Calculations on CaPtGe₃ (I4mm) with DFT (r2SCAN) yield a nearest-neighbour Pt–Ge distance of 2.43 Å and a nearest-neighbour Ca–Ge distance of 3.28 Å.
With r²SCAN+rVV10, we obtain for Rb₂LaBiSe₄ (P2/m) a ΔHf of -1.50 eV/atom.
Calculations on ordered ZnSe₀.₂₅S₀.₇₅ (R3m) with DFT (r2SCAN) yield a bulk-to-shear modulus ratio of 2.19, a longitudinal elastic wave velocity (vl) of 5.19 km/s, a transverse elastic wave velocity vt of 2.77 km/s, a vm of 3.09 km/s, a ΘD of 337 K and a theoretical minimum κL of 0.80 W/mK.
With DFT (r2SCAN), we obtain for Sc₂FeRh (P4/mmm) a ΔHf of -0.48 eV/atom.
With hybrid DFT (HSE06), we obtain for Ac3PN5 (I4/mcm) a calculated band gap Eg of 0.00 eV.
With DFT (r2SCAN), we obtain for Sr4MgIn2 (R-3m) a ρλ along the worst axis of 44.9 ×10⁻¹⁶ Ω m².
With vdW-DF2, we obtain for the Mg₄NiO₅(100) surface (C2/m) (17.1 Å thin film) a calculated band gap Eg of 0.00 eV.
Calculations on Y₄Zr₃O₁₂ (P1) (at T = 600 K) with DFT (r2SCAN) yield a lattice thermal conductivity of 2.0 W/mK, a κL (isotopically pure) of 2.0 W/mK, a lattice thermal conductivity of a polycrystal with 100 nm grains of 1.8 W/mK, a phonon thermal diffusivity Dph of 0.67 mm²/s, a volumetric specific heat at constant volume of 2.96 MJ/(m³ K) and a heat-capacity-weighted mean anharmonic linewidth relative to frequency (%) of 7.0.
With DFT (r2SCAN), we obtain for LaB₂C (R3̄m) a ρ_calc of 5.52 g/cm3, an E_hull (compound itself excluded from the hull) of 22 meV per atom, an atomization energy per atom of 6.50 eV/atom and a total density of states (TDOS) at EF of 0.30 per eV per atom.
With r²SCAN+U, we obtain for Li₄CrSiO₆ (C2) a local magnetic moment on Cr of 1.68 Bohr magnetons.
Calculations on BiCdBr (Cm) with r²SCAN+rVV10 yield an electron effective mass along b of 0.15 m0, an electron effective mass at 7° from the normal to the bc plane of 0.22 m0 and an electron effective mass me* at 7° from c of 0.35 m0.
Calculations on the point defect S_{O} in HfO₂ (Pca2₁) (4a (0.13, 0.43, 0.36), allowed μi giving the lowest defect ΔHf) with r²SCAN with HSE06 band edges (remark: further charges may be stable) yield a formation energy (EF = Eg/2) of 2.21 eV.